r²SCAN+rVV10 run on RbRhAs in P4/nmm finished: nearest-neighbour Rh–As distance = 2.43 Å, nearest-neighbour Rb–As distance = 3.44 Å
r²SCAN+rVV10 run on Sr₄Bi₂O in I4/mmm finished: nearest-neighbour Sr–O distance = 2.50 Å, nearest-neighbour Sr–Bi distance = 3.39 Å
DFT-r2SCAN run on MnFe₃Ni₆ in P2₁/m finished: shortest Ni–Ni distance = 2.45 Å, nearest-neighbour Fe–Ni distance = 2.46 Å, nearest-neighbour Mn–Ni distance = 2.48 Å
r²SCAN+rVV10 run on Pb₂CdO₂IBr in Cm finished: nearest-neighbour Cd–O distance = 2.16 Å, nearest-neighbour Pb–O distance = 2.28 Å, nearest-neighbour Cd–Br distance = 2.86 Å, nearest-neighbour Cd–I distance = 3.08 Å
DFT-r2SCAN run on Ra₃Si₆O₁₂N₂ in P3̄ finished: nearest-neighbour Si–O distance = 1.59 Å, nearest-neighbour Si–N distance = 1.74 Å, nearest-neighbour Ra–O distance = 2.81 Å
r²SCAN+rVV10 run on Rb2SiTe3 in C2/m finished: nearest-neighbour Si–Te distance = 2.46 Å, nearest-neighbour Rb–Te distance = 3.58 Å
r²SCAN+U run on GdPuO₄ in I4₁/amd finished: nearest-neighbour Pu–O distance = 2.27 Å, nearest-neighbour Gd–O distance = 2.37 Å
r²SCAN+rVV10 run on Li₄Y₃NpTe₈ in R3̄m finished: nearest-neighbour Li–Te distance = 3.00 Å, nearest-neighbour Y–Te distance = 3.08 Å, nearest-neighbour Np–Te distance = 3.13 Å